r2SCAN meta-GGA run on tetragonal LiCuGa2S4 (space group I-4) finished: energy spacing of the two uppermost valence bands = 0.01 eV
r2SCAN+rVV10 run on monoclinic Pb6Se5S (space group C2/m) finished: energy spacing of the two uppermost valence bands = 0.40 eV
r2SCAN meta-GGA run on BiScWO6 (space group P-31c) finished: energy spacing of the two uppermost valence bands = 1.18 eV
r2SCAN+rVV10 run on trigonal Cs2NaAlBr6 (space group P-3m1) finished: energy spacing of the two uppermost valence bands = 0.07 eV
r2SCAN meta-GGA run on monoclinic PdS2O7 (space group P21/c) finished: energy spacing of the two uppermost valence bands = 0.00 eV
r2SCAN+rVV10 run on triclinic C20H31N8O11V3Zn2 (space group P1) finished: energy spacing of the two uppermost valence bands = 0.17 eV
r2SCAN meta-GGA run on Ag3AsO4 (space group C2/c) finished: energy spacing of the two uppermost valence bands = 0.28 eV
r2SCAN+rVV10 run on monoclinic C10H8Cl2HgN2S2 (space group C2/c) finished: energy spacing of the two uppermost valence bands = 0.00 eV
r2SCAN+rVV10 run on C9H12N6OS (space group P-1) finished: energy spacing of the two uppermost valence bands = 0.01 eV
r2SCAN meta-GGA run on orthorhombic YSc2NpO8 (space group Cmmm) finished: energy spacing of the two uppermost valence bands = 0.01 eV
r2SCAN meta-GGA run on CsSeO3F (space group P21/c) finished: energy spacing of the two uppermost valence bands = 0.00 eV
r2SCAN+rVV10 run on rhombohedral NaInI2 (space group R3m) finished: energy spacing of the two uppermost valence bands = 1.09 eV
r2SCAN+rVV10 run on C4H6O2S2 (space group P-1) finished: energy spacing of the two uppermost valence bands = 0.05 eV
r2SCAN meta-GGA run on tetragonal YAgF4 (space group I41/amd) finished: energy spacing of the two uppermost valence bands = 0.00 eV
r2SCAN+rVV10 run on triclinic C7H10AgClN2O4 (space group P-1) finished: energy spacing of the two uppermost valence bands = 0.70 eV
r2SCAN+rVV10 run on C12H15NO5 (space group P21) finished: energy spacing of the two uppermost valence bands = 0.56 eV
r2SCAN+rVV10 run on rhombohedral C2PCl9 (space group R-3m) finished: energy spacing of the two uppermost valence bands = 0.07 eV
r2SCAN+rVV10 run on monoclinic Na2PmErTe4 (space group P2/m) finished: energy spacing of the two uppermost valence bands = 0.00 eV
r2SCAN+rVV10 run on C26H42Si2 (space group P-1) finished: energy spacing of the two uppermost valence bands = 0.00 eV
r2SCAN meta-GGA run on orthorhombic Li2SiAs2 (space group Ibam) finished: energy spacing of the two uppermost valence bands = 0.08 eV
r2SCAN+rVV10 run on orthorhombic RbY2AgSe4 (space group Cmcm) finished: energy spacing of the two uppermost valence bands = 0.08 eV
r2SCAN meta-GGA run on monoclinic Ca2LaTaO6 (space group C2/m) finished: energy spacing of the two uppermost valence bands = 0.11 eV
r2SCAN+rVV10 run on orthorhombic Sr2AlSbSe5 (space group Cmc21) finished: energy spacing of the two uppermost valence bands = 0.17 eV
r2SCAN+U run on trigonal CoInTeO6 (space group P312) finished: energy spacing of the two uppermost valence bands = 0.10 eV
r2SCAN+rVV10 run on triclinic CsLaGe2Br8 (space group P-1) finished: energy spacing of the two uppermost valence bands = 0.10 eV
r2SCAN+rVV10 run on RbNaGa2Cl8 (space group R-3) finished: energy spacing of the two uppermost valence bands = 0.00 eV
r2SCAN meta-GGA run on CaTiO3 (space group P4mm) finished: energy spacing of the two uppermost valence bands = 0.07 eV
r2SCAN+rVV10 run on cubic Tl3NbSe4 (space group I-43m) finished: energy spacing of the two uppermost valence bands = 0.33 eV
r2SCAN+rVV10 run on tetragonal Fr2NbSCl5 (space group I4mm) finished: energy spacing of the two uppermost valence bands = 0.00 eV
r2SCAN+rVV10 run on Cs4PdP2Se8 (space group P21/c) finished: energy spacing of the two uppermost valence bands = 0.00 eV
r2SCAN+rVV10 run on monoclinic C2H6N2O (space group P21/c) finished: energy spacing of the two uppermost valence bands = 0.00 eV
r2SCAN meta-GGA run on triclinic Ga27As26N (space group P1) finished: energy spacing of the two uppermost valence bands = 0.00 eV